Formula, Functional, Result
film of ZrSi₂(010) on Zr₃GeO₈(001), r2SCAN+rVV10, minimum atom–atom distance between film and substrate 2.14 Å
film of PrMg(100) on RbBr(100), r2SCAN+rVV10, minimum atom–atom distance between film and substrate 3.24 Å; interface dipole Δ 1.29 eV
film of CaTi₂O₄(001) on RuSi(100), r2SCAN+rVV10, minimum atom–atom distance between film and substrate 2.04 Å; interface dipole Δ -1.86 eV
film of VIr₃(100) on Sr₂Ta₂O₇(010), r2SCAN+rVV10, minimum atom–atom distance between film and substrate 1.92 Å; interface dipole Δ 1.94 eV
film of Al(100) on MgO(100), r2SCAN+rVV10, minimum atom–atom distance between film and substrate 1.85 Å; interface dipole Δ 1.26 eV